[RPBE] HfVO4 in Pc, NM calculation (remark: doubtful: it includes the strain energy of another functional's geometry): energy relative to the ferromagnetically initialized configuration = 261.8 meV per V atom